We ran hybrid DFT (HSE06) on the Mg-Sc pair (Mg_Zr–Sc_Zr) in monoclinic ZrO2 (remark: the host may rearrange around Mg_Zr–Sc_Zr(0)) and found that its total magnetisation (charge state 0) is 1 μB.

When the Nb-vacancy pair (Nb_Hf–Vac_Hf) in monoclinic HfO2 is calculated with hybrid DFT (HSE06) (remark: Nb_Hf–v_Hf can rearrange into a lower defect), the total magnetisation (charge state -3) is 0 μB.

When the C-Li pair (C_O–Li_i) in beta-Ga2O3 (No. 12) is calculated with hybrid DFT (HSE06) (remark: C_O–Li_i(+5) may not be converged; the host may rearrange around C_O–Li_i(+5)), the total magnetisation (charge state +5) is 0 μB.

We ran hybrid DFT (HSE06) on F in an interstitial position (F_i) in 4H-SiC (No. 186) and found that its total magnetisation (charge state +1) is 0 μB and its total magnetisation (charge state -1) is 0 μB.

When the Be-Li pair (Be_Ga–Li_i) in zinc blende GaAs (No. 216) is calculated with hybrid DFT (HSE06), the total magnetisation (charge state 0) is 0 μB.

When the Si-vacancy pair (Si_Al–Vac_Al) in theta-Al2O3 (No. 12) is calculated with hybrid DFT (HSE06) (remark: the host may rearrange around Si_Al–v_Al(+2)), the total magnetisation (charge state +2) is 4 μB.

We ran hybrid DFT (HSE06) on the As-Ga pair (As_N–Ga_i) in wurtzite GaN and found that its total magnetisation (charge state +3) is 0 μB and its total magnetisation (charge state +1) is 0 μB.